DFT results

According to PBEsol, La2NiOsSi6 in Amm2, No. 38 has a mass density of 6.70 g/cm^3 and a total DOS at the Fermi energy of 0.38 per eV per atom.
At the vdW-DF-cx level, Hg2Pd2Se3S in P1, No. 1 shows a mass density of 8.28 g/cm^3.
At the r²SCAN+rVV10 level, CoNiSb2 in P-3m1, No. 164 shows a mass density of 9.03 g/cm^3, an energy above the convex hull of competing phases of 27 meV/atom, a crystal binding energy relative to isolated atoms of 4.03 eV atom⁻¹ and a total DOS at the Fermi energy of 0.52 per eV per atom.
According to PBEsol, fluorite-type stannic oxide in Fm-3m, No. 225 has a mass density of 7.592 g/cm^3, a mean nearest-neighbour distance of 2.204 Å, a unit cell dimension a of 5.090 Å and a minimum pair distance r_min around Sn sites of 2.204 Å. In the lab, SnO2 (cassiterite, P42/mnm) shows a density of 7 g/cm³ (synthetic).
According to r2SCAN, GdAuAl3 in I4mm, No. 107 has a mass density of 7.36 g/cm^3, an energy above the convex hull of competing phases of -39 meV/atom, a crystal binding energy relative to isolated atoms of 4.29 eV atom⁻¹ and a total DOS at the Fermi energy of 0.23 per eV per atom.
At the r2SCAN level, BaNi4BeAs3 in Cmcm, No. 63 shows a mass density of 7.23 g/cm^3, an energy above the convex hull of competing phases of 77 meV/atom, a crystal binding energy relative to isolated atoms of 4.19 eV atom⁻¹ and a total DOS at the Fermi energy of 0.58 per eV per atom.
At the r²SCAN+U level, NaMnVO4 in Cmcm, No. 63 shows a mass density of 3.47 g/cm^3 and an energy above the convex hull of competing phases of 62 meV/atom.
According to r²SCAN+D4, MoTe2 in Pmn21 has a mass density of 7.39 g/cm^3, an energy above the convex hull of competing phases of 15 meV/atom and a total DOS at the Fermi energy of 0.20 per eV per atom. As measured, MoTe2 (2H (α), P63/mmc) has a density of 7.8 g/cm³.
According to r2SCAN, GeOCl2 in Cmc21, No. 36 has a mass density of 2.31 g/cm^3, an energy above the convex hull of competing phases of 36 meV/atom and a crystal binding energy relative to isolated atoms of 3.66 eV atom⁻¹.
At the r²SCAN+rVV10 level, BeAl2Se4 in I-4, No. 82 shows a mass density of 4.07 g/cm^3, an energy above the convex hull of competing phases of -5 meV/atom and a crystal binding energy relative to isolated atoms of 4.16 eV atom⁻¹.
At the PBE level, TiTcCo2 in Fm-3m, No. 225 shows a mass density of 8.29 g/cm^3, an energy above the convex hull of competing phases of 164 meV/atom, a crystal binding energy relative to isolated atoms of 5.67 eV atom⁻¹ and a total DOS at the Fermi energy of 0.60 per eV per atom.
According to PBEsol, WSTe in F-43m, No. 216 has a mass density of 8.706 g/cm^3, a mean nearest-neighbour distance of 2.515 Å, a unit cell dimension a of 10.16 Å and an average distance from the W site to its 3 nearest neighbors of 2.365 Å.
According to r²SCAN+rVV10, NbOS in P4/nmm, No. 129 has a mass density of 6.03 g/cm^3, an energy above the convex hull of competing phases of 295 meV/atom, a crystal binding energy relative to isolated atoms of 6.02 eV atom⁻¹ and a total DOS at the Fermi energy of 0.44 per eV per atom.
According to r²SCAN+U, Li2Fe2MoO5 in P-1, No. 2 has a mass density of 5.18 g/cm^3.
At the r²SCAN+rVV10 level, cesium hexachloroselenate(IV) in Fm-3m, No. 225 shows a mass density of 3.48 g/cm^3, an energy above the convex hull of competing phases of -120 meV/atom and a crystal binding energy relative to isolated atoms of 2.80 eV atom⁻¹.
According to r²SCAN+U, Na2Fe3F8 in R-3m, No. 166 has a mass density of 3.43 g/cm^3.